First-principles data

* TiMo in No. 65: DFT-r2SCAN net spin moment 0.0 μB per atom
* Bi24ZrSb7S48 in P1: r2SCAN+rVV10 net spin moment 0.0 μB per atom
* CeHfO4 in C2/c: DFT-r2SCAN net spin moment 0.0 μB per atom
* Nd₂Ir₂O₇ in No. 227: r2SCANh (remark: 4f moments left out; the magnetic order is undecided) net spin moment 0.0 μB per atom
* K₂La₄Al₃Nb₂WO₁₈ in No. 147: DFT-HSE06 net spin moment 0.0 μB per atom
* Ba₈Pd₄Sc₃O₁₈ in No. 221: DFT-r2SCAN net spin moment 0.0 μB per atom
* HgIrCl₆ in No. 5: r2SCAN+rVV10 net spin moment 0.1 μB per atom
* CuF₃ in No. 12: r2SCAN+rVV10 net spin moment 0.0 μB per atom
* Mn3SnBr8 in R-3m: r2SCAN+U+rVV10 net spin moment 0.0 μB per atom
* LiSrCuF₆ in No. 149, +1.5% uniaxial deformation along [1-100]: r2SCAN+D4 net spin moment 0.2 μB per atom
* ReFeB₂ in No. 38: DFT (LDA) net spin moment 0.3 μB per atom
* CaFe2Ga in Pmma: DFT-r2SCAN net spin moment 1.2 μB per atom
* CsRb₂TiCl₆ in No. 59: r2SCAN+U+rVV10 net spin moment 0.1 μB per atom
* La₂SbI₂ in No. 164: r2SCAN+rVV10 net spin moment 0.0 μB per atom
* CAsOF₇ in No. 2: rev-vdW-DF2 net spin moment 0.0 μB per atom
* KGe2V3O9 in P63/mmc: r2SCAN+U net spin moment 0.0 μB per atom